We ran HSE06+SOC on CB electrons in GaInAsP (R3m) and found that its absolute Seebeck coefficient S(T = 600 K) at doping level N = 1e+18 cm⁻³ is -283 μV K⁻¹, its absolute Seebeck coefficient S(T = 600 K) at doping level N = 1e+19 cm⁻³ is -123 μV K⁻¹ and its absolute Seebeck coefficient S(T = 600 K) at doping level N = 1e+20 cm⁻³ is -62 μV K⁻¹.
We ran DFT (r2SCAN) on Sc6As5S (C2/m) and found that its absorptive part ε2 of the interband dielectric function averaged from 800 to 2500 nm is 4.5.
When α-Bi2SeO5 (uniaxial strain ε = -0.8% along [001]) is calculated with PBEsol+D3(BJ), the calculated Eg (direct) is 2.945 eV.
When the (100) surface of Ni2Pt4Co3 (C2/m) (7.8 Å slab) is calculated with HISS, the magnetization M is 1.16 μB per atom.
We ran DFT (r2SCAN) on Mg6PdIn (P4/mmm) and found that its real permittivity ε′ at 633 nm is -23 and its imaginary part of the dielectric constant at a wavelength of 633 nm is 17.
When Bi2Rh2NbY (Pmn2_1) (600 K) is calculated with DFT (r2SCAN), the ω at 50% κph accumulation (100 nm grains) is 53 1/cm and the ω at 90% κph accumulation (100 nm grains) is 95 1/cm.
We ran DFT (r2SCAN) on SrGa2O4 (Ama2) and found that its conduction-band effective mass is 0.39 m_e.
When C16H16FN3O4 (P-1) is calculated with r²SCAN+rVV10, the DOS effective mass md* of the conduction band is 6.9 m_e, the 300 K effective density of conduction-band states NC is 4.5e+20 per cm³, the energy difference between the first and second conduction bands is 0.18 eV, the hole effective mass mp* is 8.0 m_e, the mdh* is 6.5 m_e and the effective DOS Nv (T = 300 K) is 4.2e+20 per cm³.
When Ibam SiSe2 (110) grown on I-42d CdGeAs2 (100) is calculated with r²SCAN+rVV10 with HSE06 band edges, the Ev(SiSe2) - Ev(CdGeAs2) is -1.76 eV and the Ec(SiSe2) - Ec(CdGeAs2) is 0.44 eV.
When Sr3Si2As4 (C2/c) is calculated with TASK, the calculated difference between the minimum direct gap and the fundamental gap with the TASK functional is 0.04 eV.
Experiment gives TaSi2 (P6422) a formation enthalpy of -28 kcal/mol (298 K). When C40 tantalum disilicide (P6_422) is calculated with DFT (PBEsol), the E_f is -0.58 eV per atom.
When IrRuMn2Ti2Si2 (P-4m2) is calculated with DFT (r2SCAN), the per-atom electron population of the occupied Ir(5d) states is 8.0, the EF-referenced center of mass of the occupied Ir 5d partial DOS is -3.91 eV, the per-atom electron population of the occupied Si(3p) states is 3.0 and the EF-referenced center of mass of the occupied Si 3p partial DOS is -4.39 eV.
We ran r²SCAN+SOC on hole carriers in NaCsTe (P4/nmm) and found that its absolute Seebeck coefficient S(T = 300 K) at doping level N = 1e+18 cm⁻³ is 495 μV K⁻¹, its absolute Seebeck coefficient S(T = 300 K) at doping level N = 1e+19 cm⁻³ is 299 μV K⁻¹, its absolute Seebeck coefficient S(T = 300 K) at doping level N = 1e+20 cm⁻³ is 122 μV K⁻¹ and its absolute Seebeck coefficient S(T = 300 K) at doping level N = 1e+21 cm⁻³ is 45 μV K⁻¹.
We ran r²SCAN+U on YCrSbO6 (P-31c) and found that its calculated min. direct gap is 0.45 eV.
When GaZn2AuBa (I4mm) is calculated with DFT (r2SCAN) (remark: metallic, and in good metals electrons carry most of the heat), the Pugh ratio (K/G) is 3.89, the longitudinal wave speed cL is 3.17 km s⁻¹, the shear sound velocity is 1.39 km s⁻¹, the average acoustic velocity is 1.56 km s⁻¹, the Debye temperature θD is 166 K and the minimum phonon thermal conductivity is 0.42 W/m-K.
When C-site Ge in CrRbC2O6 (R-3) (substitution level 1/8) is calculated with r²SCAN+rVV10, the total magnetization of the cell is 12 μ_B and the max. atomic spin moment ms is 2.613 μ_B.
We ran DFT (r2SCAN) on the (100) surface of rock-salt strontium polonide and found that its surface ionization energy is 4.56 eV.
When Ba2ScWO6 (R-3m) is calculated with r²SCAN+U, the E_f is -3.18 eV per atom.
When Ga3CuAs2Se2 (P-4m2) is calculated with DFT (PBEsol), the cell volume per atom is 22.1 Å^3/atom.
We ran DFT (r2SCAN) on KNb3O12Te2 (Pbcm) and found that its mh* (∥ a) is 2.2 m_e and its mh* along b is 8.4 m_e.
When Sc4N (P2/m) is calculated with DFT (r2SCAN), the site magnetic moment (max.) is 0.25 μ_B, the saturation magnetization is 0.00 T, the magnitude of the spin polarization at the Fermi level is 0.00 % and the E(lowest non-FM order) − E(FM) is -6 meV per magnetic atom.
We ran DFT (r2SCAN) on O-site Si (site 3 of 3) in ε-molybdenum trioxide (substitution level 1/24) (remark: doubtful) and found that its total magnetization of the cell is 0.445 μ_B and its max. atomic spin moment ms is 0.066 μ_B.
When Cu4Sr2SbAs3 (P-4m2) is calculated with DFT (r2SCAN), the perceptual lightness L* is 64, the a* (CIELAB colour) is -3, the b* value is -10 and the CIELAB chroma C* is 11.
We ran DFT (PBEsol) on LiLuSeS (P1) and found that its ε(0) is 19.0.
When Ti2ZrHfSi8 (Pm) is calculated with SevenNet-l3i5 (machine-learned potential), the E_f is -0.58 eV per atom.
When MnScAsO (P4/nmm) (under biaxial strain of +1% in the (001) plane) is calculated with optB88-vdW, the cell volume per atom is 14.3 Å^3/atom.
We ran DFT (PBEsol) on Fe4USi4 (I4/m) (remark: not the ground state) and found that its magnetization M is 0.21 μB per atom.
We ran HSE06+SOC on holes in IrN2 (P21/c) and found that its absolute Seebeck coefficient S(T = 900 K) at doping level N = 1e+18 cm⁻³ is 646 μV K⁻¹, its absolute Seebeck coefficient S(T = 900 K) at doping level N = 1e+19 cm⁻³ is 529 μV K⁻¹, its absolute Seebeck coefficient S(T = 900 K) at doping level N = 1e+20 cm⁻³ is 336 μV K⁻¹ and its absolute Seebeck coefficient S(T = 900 K) at doping level N = 1e+21 cm⁻³ is 160 μV K⁻¹.
We ran Boltzmann equation in r²SCAN+U on WScO4 (Cmmm) (remark: without scattering by spins) and found that its κL,max/κL,min at 300 K from the r²SCAN+U phonon BTE is 2.26, its lattice thermal conductivity along the least conductive direction at 300 K (BTE, r2SCAN+U) is 14.11 W/m-K, its Tr(κph)/3 at 300 K from the phonon Boltzmann equation at the r2SCAN+U level is 20.72 W/m-K and its r2SCAN+U direction-averaged lattice thermal conductivity κL for 20 nm grains at 300 K is 8.09 W/m-K.
When Bi2Sn2Te5 (P-3m1) is calculated with r²SCAN+rVV10, the distance to the convex hull is 3 meV per atom, the atomization energy per atom is 3.00 eV per atom, the calculated density is 7.11 g/cm^3 and the spin-orbit-corrected formation energy per atom is -0.231 eV per atom.
When the (10-11) surface of Bi2Zn2Ca (P-3m1) (3.5 Å slab) is calculated with hybrid DFT (HSE06), the surface ionization energy is 4.34 eV.
We ran DFT (r2SCAN) on Mg3Al4Ge2 (P-62m) and found that its imaginary part of the dielectric constant due to interband transitions at 3 eV is 22 and its imaginary part of the dielectric constant due to interband transitions at 5 eV is 4.0.